Calculated properties

r2SCAN+rVV10 predicts that SmTbO₂Br₂ [P4mm, no. 99] has a unit cell volume of 122.0 Å³ and a number of atoms in the cell of 6.
optB88-vdW gives hcp cadmium metal [P6₃/mmc, no. 194] (remark: doubtful: it relaxed to a cell whose proportions differ from the given one's by over 8%) a cell volume V (2 atoms) of 43.97 Å³.
r2SCAN predicts that Ga4C3 [R-3m] has a cell volume V (hexagonal axes) of 259.6 Å³ and a number of formula units Z of 3.
HSE06 gives Pb₅Sn₃Se₈ [R3̄m, no. 166] a volume of the unit cell (hexagonal axes, Z = 3) of 1373 Å³ and a volume per atom of 28.60 Å³.
r2SCAN+D4 predicts that HfAsTe [Immm] has a volume of the unit cell of 267.4 Å³ and a number of atoms in the cell of 12.
r2SCAN gives Y₃OsO₇ [Cmcm, no. 63] a cell volume V (Z = 4) of 571.6 Å³ and a volume per atom of 12.99 Å³.
HSE06 predicts that WRu₂Ni [P4/mmm, no. 123] has a cell volume (4 atoms) of 52.46 Å³.
MS-B86bl predicts that RbCuScF₆ [P312, no. 149] has a cell volume V of 166.6 Å³, a number of formula units Z of 1 and a volume per atom of 18.51 Å³.
r2SCAN predicts that YScSiS [Cmcm, no. 63] has a volume of the unit cell of 314.2 Å³ and a number of atoms in the cell of 16.
PBE gives Na₄SnO₃ [Cc, no. 9] a cell volume V (Z = 4) of 563.8 Å³ and a volume per atom of 17.62 Å³.
r2SCAN gives LiAgCu [P3m1, no. 156] a conventional cell volume of 43.51 Å³ and a number of atoms in the cell of 3.
HISS predicts that BeCuAgGeSe4 [I-4] has a cell volume (Z = 2) of 345.2 Å³.
PBEsol gives Sc₂CuIn₃ [P3m1, no. 156] a unit-cell volume of 124.3 Å³ and a number of atoms in the cell of 6.
r2SCAN+U predicts that Rb₃U₂Ge₂O₁₁ [P2₁/c, no. 14] has a unit cell volume (Z = 4) of 1301 Å³.
PBE+D3(BJ) predicts that hafnium tritelluride [P2₁/m, no. 11] has a unit cell volume of 221.8 Å³ and a number of formula units Z of 2.
r2SCAN+D3(BJ) gives 1T-niobium ditelluride a conventional cell volume of 80.58 Å³, a number of formula units Z of 1 and a volume per atom of 26.86 Å³.